| Crystal | Symmetry | Theory | Result |
|---|---|---|---|
| monoclinic K2CN2 | C2/m | DFT (PBEsol) | conventional cell volume 176.0 Å³; number of formula units Z 2 |
| tetragonal Sr2Mn3In4Pb | P-4m2 | DFT (PBE) | volume of the unit cell (10 atoms) 267.5 Å³; volume per atom 26.75 Å³ |
| orthorhombic Pb3ZrSn2O9 | Cmmm | DFT (PBEsol) | cell volume (Z = 2) 413.9 Å³ |
| trigonal Hg3Zn3S4Se2 | P3m1 | Stillinger-Weber (force field) | cell volume V (Z = 1) 280.1 Å³ |
| FrK2I2Br | Cm | DFT (r2SCAN) | unit-cell volume 1123 Å³; number of atoms in the cell 24 |
| CsSnBiBr6 | P312 | DFT (r2SCAN) | unit cell volume 398.9 Å³; number of atoms in the cell 9 |
| hexagonal Rh3Al | P6_3/mmc | DFT (LDA) | unit cell volume (8 atoms) 106.1 Å³; volume per atom 13.26 Å³ |
| trigonal FrKAg2Te2 | P-3m1 | hybrid DFT (HSE06) | conventional cell volume 215.7 Å³; number of formula units Z 1; volume per atom 35.94 Å³ |
| monoclinic La2AgAs2O | C2/m | DFT (r2SCAN) | conventional cell volume 539.1 Å³; number of formula units Z 4 |
| orthorhombic TiWGe2Si2 | F222 | DFT (PBEsol) | unit cell volume 343.9 Å³; number of formula units Z 4 |
| orthorhombic FrCuO | Cmcm | hybrid DFT (HSE06) | unit-cell volume 337.0 Å³; number of atoms in the cell 12 |
| orthorhombic TiIr3O8 | Cmmm | DFT (PBE) | unit-cell volume 260.0 Å³; number of atoms in the cell 24 |